Calculated properties

Crystal; Space group; Method; Calculated single-spin-channel band gap [eV]
Al1 Ni5 Se8; F-43m, No. 216; HSE; 1.61
Li1 Na4 Pa3 S8; R-3m, No. 166; HSE; 3.39
Mg2Ni9O13; C2/m; HSE; 3.23
Mn1 S6 Sc1 Zr2; R3, No. 146; HSE; 2.21